{"formula": "Fe5Ir", "sg": "P4/mmm", "xc": "r²SCAN", "log moment slope with log volume": 0.52, "hydrostatic bulk modulus [GPa]": 198}
{"formula": "PtHg4(100) surface", "sg": "Im-3m", "case": "terminated by half a layer of Pt over 4 Hg", "xc": "r²SCAN", "tensile surface stress averaged over directions [N/m]": 0.0}
{"formula": "GdPdTl", "sg": "P-62m", "xc": "r²SCAN", "log moment slope with log volume": 0.08, "hydrostatic bulk modulus [GPa]": 88.9}
{"formula": "CrICl2", "sg": "C2/m", "xc": "r2SCAN+U+rVV10", "calculated band gap [eV]": 1.89}
{"formula": "C20H20F6PS12", "sg": "P1", "xc": "r2SCAN+rVV10", "reflectance (450 nm) [%]": 15, "reflectance (550 nm) [%]": 13, "reflectance (633 nm) [%]": 10, "reflectance (650 nm) [%]": 10}
{"formula": "AuAlSe2", "sg": "Ibam", "case": "at 600 K", "xc": "r2SCAN+rVV10", "frequency below which heat is carried in 100 nm grains (50%) [cm-1]": 49, "frequency below which heat is carried in 100 nm grains (90%) [cm-1]": 284}
{"formula": "SrMgZrPt2", "sg": "I-4m2", "xc": "r²SCAN", "nearest neighbours (Mg–Pt) [Å]": 2.71, "nearest neighbours (Pt–Pt) [Å]": 2.71, "nearest neighbours (Zr–Pt) [Å]": 2.71, "nearest neighbours (Sr–Pt) [Å]": 3.39}
{"formula": "Mg2MnI6", "case": "neutral magnesium vacancy defect (v_{Mg}) in a sheet, 36-atom host supercell", "xc": "PBEsol", "work function [eV]": 5.55}
{"formula": "CuNiSbS3", "sg": "P212121", "case": "Sb vacancy", "xc": "r2SCAN with HSE06 band edges", "zero phonon line (electron capture at charge +1) [eV]": 0.72, "relaxation energy (electron capture at charge +1) [eV]": 0.15, "mean phonon energy (electron capture at charge +1) [meV]": 24, "lower bound on the Huang Rhys factor (electron capture at charge +1)": 6.3, "classical barrier to nonradiative capture (electron capture at charge +1) [eV]": 0.54, "emission peak if radiative (electron capture at charge +1) [eV]": 0.57}
{"formula": "Zr2FeP2", "sg": "C2/m", "xc": "r²SCAN", "largest spin moment within a sphere [μB]": 1.44}
{"formula": "Zr3N2", "sg": "R-3c", "case": "(11-26) surface", "xc": "PBEsol", "surface energy [J/m²]": 2.31}
{"formula": "PbTiGe2O7", "sg": "C2", "case": "using the CaTiGe2O7 cell parameters", "xc": "HSE06+BSE", "binding energy of the lowest direct exciton [eV]": 0.808, "energy of the lowest bright exciton [eV]": 3.031, "refractive index at 589 nm with excitons": 2.308}
{"formula": "WRe3O", "sg": "P-3m1", "case": "gap: HSE06, wavelength: 365, period: 100, width: 30, height: 150", "xc": "an index that was given by hand", "remark": "with an index that was given by hand", "wire-grid extinction ratio at 365 nm [dB]": 57.4, "wire-grid transmittance at 365 nm [%]": 58, "film's refractive index n at 365 nm": 4.00, "film's extinction coefficient k at 365 nm": 2.34}
{"formula": "Ta2FeRu5B2", "sg": "P4/mbm", "xc": "r²SCAN", "formation energy [eV per atom]": -0.49}
{"formula": "Zr5SbAs2", "sg": "I4/mcm", "xc": "r²SCAN", "colour CIELAB (L*)": 75, "colour CIELAB (a*)": 3, "colour CIELAB (b*)": 5, "colour CIELAB (C*)": 6}
{"formula": "Sn2VF8", "sg": "C2/m", "xc": "r2SCAN+U+rVV10", "site moments (V) [μB]": 0.77}
{"formula": "Pt2In2O7", "sg": "Fd-3m", "case": "conduction electrons", "xc": "HSE06 with spin–orbit coupling", "Seebeck coefficient at 300 K (doping 1e+18 per cm³) [μV/K]": -377, "Seebeck coefficient at 300 K (doping 1e+19 per cm³) [μV/K]": -182}
{"formula": "C24H20Si", "sg": "P-421c", "case": "under biaxial strain of +1% in the (110) plane", "xc": "r2SCAN50", "calculated smallest direct gap [eV]": 7.687}
{"formula": "IrBiAs", "sg": "P21/c", "xc": "r2SCAN with spin–orbit coupling", "remark": "The undoped crystal's own electrons and holes change the coefficient by 10 μV/K or more up to 10¹⁸ per cm³ at 300 K, up to 10²⁰ at 600 K and up to 10²⁰ at 900 K, and the second set's often at heavier doping and lower temperature too. Those values hang on the gap, and on giving electrons and holes the same relaxation time. r2SCAN usually makes a gap too narrow. HSE06 gives these bands a gap of 0.35 eV", "undoped Seebeck coefficient (300 K) [μV/K]": 64, "undoped Seebeck coefficient (600 K) [μV/K]": 31, "undoped Seebeck coefficient (900 K) [μV/K]": 1}
{"formula": "PdInF6", "sg": "P2/c", "xc": "PET-MAD-S 1.6 (machine-learned potential)", "shear modulus (Hill average) [GPa]": 24.07, "Young's modulus (Hill average) [GPa]": 57.04, "highest zone-centre vibration of the computed cell [cm⁻¹]": 553.8, "energy relative to the P-1 order [meV/atom]": -48.93, "Poisson's ratio (Hill average)": 0.185, "longitudinal speed of sound in a polycrystal [km/s]": 3.491}
{"formula": "α-OsP4", "sg": "P21/c", "case": "at T = 600 K", "xc": "r²SCAN", "lattice thermal conductivity (a) [W/(m K)]": 8.7, "lattice thermal conductivity (b) [W/(m K)]": 8.9, "lattice thermal conductivity (c) [W/(m K)]": 11}
{"formula": "CrV2O3F3", "sg": "Pmn21", "xc": "r2SCAN+U", "net magnetic moment [μB per atom]": 0.78}
{"formula": "Ca2IrSb2", "sg": "C2/m", "xc": "r2SCAN+rVV10", "volume [Å³ per atom]": 24.8}
{"formula": "Sc3MgAl", "sg": "Cmcm", "xc": "r²SCAN", "states at the Fermi level [per eV per atom]": 0.68}
{"formula": "Zr4GaN2", "sg": "Cmcm", "xc": "r²SCAN", "superconducting gap [meV]": 0.015, "London penetration depth [nm]": 70, "coherence length [nm]": 4500, "Sommerfeld coefficient with phonon enhancement [mJ/(K² mol of formula units)]": 7.2, "states of both spins at Fermi level [per eV per atom]": 0.33, "plasma energy [eV]": 3.3}
{"formula": "Ba2MgZn5", "sg": "P1", "xc": "r²SCAN", "elastic constant (C24) [GPa]": -5.3, "elastic constant (C25) [GPa]": -1.0, "elastic constant (C26) [GPa]": -6.9, "elastic constant (C34) [GPa]": 4.2, "elastic constant (C35) [GPa]": -4.6, "elastic constant (C36) [GPa]": 0.2}
{"formula": "U3ReO12", "sg": "Im-3m", "xc": "PBEsol", "volume [Å³ per atom]": 16.6}
{"formula": "HgZnSeS", "sg": "Cc", "case": "+1.2% uniaxial strain along [010]", "xc": "HSE06", "longest distance from Hg to its first shell of neighbours [Å]": 2.659, "mean transverse strain [%]": -0.391}
{"formula": "ilmenite CdSnO3", "sg": "R-3", "case": "p-type conduction", "xc": "r2SCAN with spin–orbit coupling", "Seebeck coefficient at 900 K (doping 1e+18 per cm³) [μV/K]": 915, "Seebeck coefficient at 900 K (doping 1e+19 per cm³) [μV/K]": 717, "Seebeck coefficient at 900 K (doping 1e+20 per cm³) [μV/K]": 519, "Seebeck coefficient at 900 K (doping 1e+21 per cm³) [μV/K]": 321}
{"formula": "Li2MnVF6", "sg": "R3", "xc": "r2SCAN with spin–orbit coupling", "magnetic anisotropy constant [MJ/m³]": -0.018, "magnetic anisotropy energy [meV per magnetic atom]": -0.0061, "spin magnetisation [T]": 0.21}
{"formula": "BaGdO2", "sg": "R-3m", "xc": "r²SCAN", "remark": "without LO-TO splitting", "highest zone-center phonon frequency [cm⁻¹]": 387}
{"formula": "P42/nmc HfO2(100) on F-43m ZnTe(110)", "xc": "r2SCAN+rVV10 with HSE06 band edges", "valence offset (film less substrate) [eV]": -3.26, "conduction offset (film less substrate) [eV]": 1.01}